| Crystal | Space group | System | Theory | Result | lab value |
|---|---|---|---|---|---|
| BaSbI | Cmcm | - | r2SCAN+rVV10 | energy above hull 73 meV/atom; cohesive energy 3.62 eV/atom; states at Fermi level 0.13 per eV per atom; unenhanced Sommerfeld coefficient 0.90 mJ/(mol K²); density 5.25 g/cm³; formation energy with spin-orbit coupling -1.456 eV/atom | - |
| Nb6PtGa | I4/mmm | - | DFT-r2SCAN | energy above hull 118 meV/atom; cohesive energy 6.16 eV/atom; states at Fermi level 0.85 per eV per atom; unenhanced Sommerfeld coefficient 16.08 mJ/(mol K²); density 9.89 g/cm³; formation energy with spin-orbit coupling -0.271 eV/atom | - |
| BaPtSb2 | P2/m | - | r2SCAN+rVV10 | energy above hull 43 meV/atom; cohesive energy 4.39 eV/atom; states at Fermi level 0.12 per eV per atom; unenhanced Sommerfeld coefficient 1.16 mJ/(mol K²); density 8.25 g/cm³; formation energy with spin-orbit coupling -0.883 eV/atom | - |
| CrB-type NiB | - | - | DFT-PBEsol | lowest optical phonon at the zone centre (negative if imaginary) 206.3 cm⁻¹; mean linear thermal expansion coefficient at 300 K 8.486 10⁻⁶/K; mean Grüneisen parameter at 300 K 1.809; heat capacity at constant pressure at 300 K 37.86 J/(mol K); entropy at 298.15 K 34.46 J/(mol K) | heat capacity = 34.63 J/(mol K) (298.15 K), standard entropy = 30.13 J/(mol K) (298.15 K) |
| CaMg14Cu | Amm2 | - | DFT-r2SCAN | energy above hull 75 meV/atom; cohesive energy 1.84 eV/atom; states at Fermi level 0.39 per eV per atom; unenhanced Sommerfeld coefficient 14.9 mJ/(mol K²); density 2.03 g/cm³ | - |
| Ca2GaGe2 | P4/mbm | - | DFT-r2SCAN | energy above hull 108 meV/atom; cohesive energy 3.52 eV/atom; states at Fermi level 0.39 per eV per atom; unenhanced Sommerfeld coefficient 4.60 mJ/(mol K²); density 4.36 g/cm³ | - |
| (110)-oriented ScRhCoIn surface | F-43m | film thickness 4.4 Å | PBEsol+DMFT | electronic heat capacity coefficient γ 12.224 mJ/(mol K²) | - |
| 1T-PdSe2 | - | - | PBEsol+DMFT | electronic heat capacity coefficient γ 3.036 mJ/(mol K²) | - |
| Sc3GeS2 | Immm | - | DFT-r2SCAN | energy above hull 0.0 meV/atom; cohesive energy 5.41 eV/atom; states at Fermi level 0.29 per eV per atom; unenhanced Sommerfeld coefficient 4.14 mJ/(mol K²); density 3.99 g/cm³ | - |
| TlSbTeSe | R3m | - | r2SCAN+rVV10 | isochoric heat capacity (50 K) 65.6 J/(mol K); isochoric heat capacity (100 K) 88.4 J/(mol K); isochoric heat capacity (200 K) 96.8 J/(mol K); isochoric heat capacity (298 K) 98.4 J/(mol K); isochoric heat capacity (600 K) 99.6 J/(mol K); isochoric heat capacity (1000 K) 99.6 J/(mol K) | - |
| NiRhTeO6 | P42nm | - | r2SCAN+U, harmonic, at constant volume | harmonic heat capacity at 298 K by r2SCAN+U 163.8 J/(mol K) | - |
| Mn2Fe3Al4 | I4/mmm | - | r2SCAN, quasi-harmonic to first order, at constant pressure, with the electrons' part, if any | heat capacity at constant pressure at 300 K by r2SCAN 206.1 J/(mol K) | - |
| ScNi2Zn4 | I4/mmm | - | DFT-r2SCAN | energy above hull 51 meV/atom; cohesive energy 3.04 eV/atom; states at Fermi level 0.44 per eV per atom; unenhanced Sommerfeld coefficient 7.28 mJ/(mol K²); density 7.37 g/cm³ | - |
| TaTiW2 | P2/m | - | PBEsol+DMFT | electronic heat capacity coefficient γ 11.800 mJ/(mol K²) | - |
| Sr4Mg3In | P4/mmm | - | DFT-r2SCAN | energy above hull 57 meV/atom; cohesive energy 2.02 eV/atom; states at Fermi level 0.79 per eV per atom; unenhanced Sommerfeld coefficient 14.88 mJ/(mol K²); density 3.11 g/cm³ | - |
| Ca2RuN2 | I4/mmm | - | PBEsol+DMFT | electronic heat capacity coefficient γ 10.890 mJ/(mol K²) | - |
| Y2Pt3AgSi4 | P-4m2 | - | DFT-r2SCAN | energy above hull 17 meV/atom; cohesive energy 5.67 eV/atom; states at Fermi level 0.35 per eV per atom; unenhanced Sommerfeld coefficient 8.3 mJ/(mol K²); density 9.36 g/cm³; formation energy with spin-orbit coupling -0.984 eV/atom | - |
| TiNbPt6 | P4/mmm | - | PBEsol+DMFT | electronic heat capacity coefficient γ 22.384 mJ/(mol K²) | - |
| La4In3Sn | I4/mmm | - | DFT-r2SCAN | energy above hull 72 meV/atom; cohesive energy 3.94 eV/atom; states at Fermi level 0.45 per eV per atom; unenhanced Sommerfeld coefficient 8.40 mJ/(mol K²); density 6.83 g/cm³; formation energy with spin-orbit coupling -0.677 eV/atom | - |
| LaPdPtSi2 | P4/nmm | - | DFT-r2SCAN | energy above hull 0.0 meV/atom; cohesive energy 5.71 eV/atom; states at Fermi level 0.47 per eV per atom; unenhanced Sommerfeld coefficient 5.50 mJ/(mol K²); density 9.00 g/cm³; formation energy with spin-orbit coupling -1.103 eV/atom | - |
| Ag3In with Bi on 2 of 5 In sites | - | - | DFT-r2SCAN | volume change on forming from the elements -6.58 %; heat of formation 0.0217 eV/atom; energy above competing phases 0.049 eV/atom | - |
| Ba4La4Cu4O9(BO3)3 | Pmm2 | - | r2SCAN+U | energy above hull 79 meV/atom; states at Fermi level 0.06 per eV per atom; unenhanced Sommerfeld coefficient 5.0 mJ/(mol K²); density 5.87 g/cm³ | - |
| CuInO | P3 | - | PET-MAD, harmonic, on a structure that the potential relaxed and DFT didn't | ratio of the lowest phonon gap's upper edge to its lower (1 if there is no gap) by a learned potential 1; zero-point energy by a learned potential 44.9 meV per atom; vibrational entropy at 298 K by a learned potential 86.1 J/(mol K) | - |
| Sr5Pd3 | I4/mcm | - | DFT-r2SCAN | energy above hull 24 meV/atom; cohesive energy 3.15 eV/atom; states at Fermi level 0.46 per eV per atom; unenhanced Sommerfeld coefficient 8.64 mJ/(mol K²); density 5.02 g/cm³ | - |